Simulation summary

compound  symmetry  theory  result
V2B3  Cmcm  HSE06  cell volume V (20 atoms) 161.7 Å³
P₆Pd₂₀Sr₃  Fm3̄m, cubic  r2SCAN  cell volume V 1863 Å³; number of formula units Z 4; volume per atom 16.06 Å³
CsLaO₁₂P₄  P2₁, monoclinic  r2SCAN0  volume of the unit cell (36 atoms) 588.2 Å³
AgClCu₂S₃Te  Cm, monoclinic  AM05  unit cell volume (16 atoms) 340.0 Å³; volume per atom 21.25 Å³
Cl₆Cs₂TiW  P3̄m1, trigonal  PBE  conventional cell volume (10 atoms) 282.8 Å³; volume per atom 28.28 Å³
Nb3Sb  Pm-3n  PBEsol  unit cell volume (8 atoms) 143.5 Å³
RuPtPdNi  Pmmm  LDA  volume of the conventional unit cell (4 atoms) 52.37 Å³; volume per atom 13.09 Å³
AuBr₆Cu  R3̄, rhombohedral  PBEsol  cell volume V (hexagonal axes, 24 atoms) 627.7 Å³
CaZrN2  R-3m  r2SCAN  volume of the conventional unit cell (hexagonal axes) 159.3 Å³; number of formula units Z 3
EuPdSi  I4₁md, tetragonal  r2SCAN  unit-cell volume (Z = 4) 260.6 Å³; volume per atom 21.72 Å³
CMnNb₃  P4/nmm, tetragonal  r2SCAN  cell volume 148.5 Å³; number of atoms in the cell 10
F₆HgNi  R3̄, rhombohedral  r2SCAN  unit cell volume (hexagonal axes) 300.8 Å³; number of atoms in the cell 24
Co₄NbSi₄V₃  P4̄3m, cubic  r2SCAN  cell volume V (Z = 1) 161.2 Å³
Rh2IrSb  I4/mmm  HSE06  cell volume 120.3 Å³; number of atoms in the cell 8; volume per atom 15.04 Å³
ZnMo2O5  Immm  r2SCAN  volume of the conventional unit cell (16 atoms) 155.5 Å³
B₄CdSb₂Sc₃  P3̄m1, trigonal  r2SCAN  conventional cell volume 164.1 Å³; number of formula units Z 1
B₁₀F₂Li₃V₄  R3̄m, rhombohedral  r2SCAN  cell volume (hexagonal axes) 465.7 Å³; number of formula units Z 3; volume per atom 8.170 Å³
Pd₂PoSb  P6̄m2, hexagonal  r2SCAN  volume of the unit cell (Z = 1) 88.72 Å³
RbCuMnTe2  F222  HSE06  unit cell volume (Z = 4) 601.0 Å³
LiRh₂Sb  Fm3̄m, cubic  r2SCAN  cell volume 231.5 Å³; number of atoms in the cell 16
O₂Sn  P3₁21, trigonal  PBE  volume of the unit cell 165.0 Å³; number of atoms in the cell 9
As₂O₇Si  P6₃/m, hexagonal  PBE+D3  cell volume (20 atoms) 265.4 Å³; volume per atom 13.27 Å³
HfMgO₃  C2/m, monoclinic  MACE-MPA-0 (machine-learned potential)  cell volume (Z = 4) 256.6 Å³
Ba3MnPdO5  C2/c  HSE06  unit-cell volume 674.8 Å³; number of atoms in the cell 40
Ge₃Ti₅  P6₃/mcm, hexagonal  PBEsol  volume of the unit cell (16 atoms) 250.9 Å³
Pb₄SSe₃  Pmmm, orthorhombic  PBE  cell volume V 239.1 Å³; number of formula units Z 1
half-Heusler GePtTi  F4̄3m, cubic  MS2  unit-cell volume 208.3 Å³; number of atoms in the cell 12; volume per atom 17.36 Å³
Ni₂Ru₄TiV  Cmmm, orthorhombic  HSE06  unit cell volume 202.5 Å³; number of atoms in the cell 16
PdRhSc₂  Fm3̄m, cubic  PBE  cell volume (16 atoms) 280.3 Å³
Si₃W  I4/mmm, tetragonal  r2SCAN  volume of the conventional unit cell 231.4 Å³; number of atoms in the cell 16
Li₃SbSe₄  I4̄2m, tetragonal  r2SCAN+D3(BJ)  cell volume 395.8 Å³; number of atoms in the cell 16
AgP₂S₂Ta₂W  P6̄m2, hexagonal  PBEsol  volume of the conventional unit cell 132.6 Å³; number of formula units Z 1